Simulation summary

With HSE06+D3, we obtain for tetragonal CuBe2AlTe4 in #82 a conventional cell volume of 377.9 Å³, a number of atoms in the cell of 16 and a volume per atom of 23.62 Å³.

Calculations on rhombohedral Sc3IrO6 in #148 with SevenNet-l3i5 (machine-learned potential) yield a volume of the unit cell (hexagonal axes) of 728.9 Å³ and a number of atoms in the cell of 60.